Computed values

[GGA-PBEsol] anatase TiO2 (I41/amd): Θ_D (elastic) = 571.5 K; vs experimental value: TiO2 (rutile, P42/mnm): Debye temperature 784.4 K (298 K, from elastic constants, Hill average of single-crystal elastic constants, ultrasonic pulse)
[PET-OMAD-S (machine-learned potential)] Ca4Se3O (Pm-3m): Θ_D (elastic) = 371.5 K
[GGA-PBEsol] Ga3P2Sb (I-4m2): Θ_D (elastic) = 348.1 K
[GGA-PBEsol] Ir2RhAg (P3m1): Θ_D (elastic) = 349.7 K
[GGA-PBEsol] VMoCSi (P3m1): Θ_D (elastic) = 607.4 K
[GGA-PBEsol] TaMo2 (I4/mmm), at the lattice parameters of WMo2: Θ_D (elastic) = 415.6 K
[GGA-PBEsol] α-scandium, under 6 GPa pressure: Θ_D (elastic) = 404.6 K; vs experimental value: Sc (P63/mmc) at ambient pressure: Debye temperature 360 K (low-temperature value)
[GGA-PBEsol] AgCuAl (F-43m): Θ_D (elastic) = 156.0 K
[GGA-PBEsol] HfAl3 (Fmmm): Θ_D (elastic) = 479.6 K
[GGA-PBEsol] Cu3Ni (P-6m2): Θ_D (elastic) = 399.0 K
[GGA-PBEsol] WAlN2 (P3m1): Θ_D (elastic) = 507.3 K
[r2SCAN meta-GGA] α-molybdenum diboride: Θ_D (elastic) = 778.4 K; vs experimental value: MoB2 (phase not stated): Debye temperature 534 K (calorimetric, low-temperature heat capacity)